In3As2Sb (P-3m1, No. 164) by RPA@r2SCAN -> formation energy -0.08 eV/atom
BaRh(BO3)2 (R-3, No. 148) by r²SCAN -> minimum B–O interatomic distance 1.37 angstrom, minimum Rh–O interatomic distance 1.99 angstrom, minimum Ba–O interatomic distance 2.70 angstrom